First-principles data

Calculations on Lu<sub>3</sub>GaO<sub>6</sub> (Cmc2<sub>1</sub>) with r2SCAN yield a cell volume of 500.0 Å³, a number of formula units Z of 4 and a volume per atom of 12.50 Å³. Calculations on α-Zr (P63/mmc) with PBE yield a conventional cell volume (2 atoms) of 46.82 Å³ and a volume per atom of 23.41 Å³.